DFT results

Sc3Mg2Cu3 (Immm, orthorhombic)
functional: DFT (r2SCAN)
shear modulus μ: 37.1 GPa
Young's modulus (Y): 95.2 GPa
Poisson ratio: 0.28
crystal density: 4.26 g/cm^3
bulk modulus of elasticity: 72.2 GPa
AU: 0.46

Zn2SiSe4 (I-42m, tetragonal), (100) surface plane
functional: r2SCAN+rVV10
specific surface energy: 0.5 J/m^2

Cu3POSe3 (Cm, monoclinic), H interstitial defect, defect formation energy minimized over growth conditions
functional: r2SCAN with HSE06 band edges
formation energy at the VBM for charge state +1: 1.02 eV
formation energy at the VBM for charge state -1: 2.20 eV

Co2Fe3W(PO4)6 (R3, rhombohedral)
functional: r2SCAN+U
mean Bader basin volume V_Bader of Co: 10.8 Å³
mean Bader basin volume V_Bader of Fe: 7.4 Å³
mean Bader basin volume V_Bader of W: 9.7 Å³
mean Bader basin volume V_Bader of P: 2.8 Å³
mean Bader basin volume V_Bader of O: 15.1 Å³